First-principles data

We ran r2SCAN+rVV10 on CsK2TlNbO3F3 [I4mm, tetragonal] and found that its unit cell volume (22 atoms) is 404.1 Å³. When MgHg3Ir2Cu6 [R3m, rhombohedral] is calculated with PET-MAD-S 1.6 (machine-learned potential), the unit cell volume (hexagonal axes) is 536.4 Å³, the number of atoms in the cell is 36 and the volume per atom is 14.90 Å³. When Ti7NbN8 [C2/m] is calculated with DFT-PBEsol, the unit cell volume (Z = 2) is 302.7 Å³. We ran DFT-r2SCAN on B2AsBi [P-4m2, tetragonal] and found that its unit cell volume is 67.60 Å³ and its number of atoms in the cell is 4.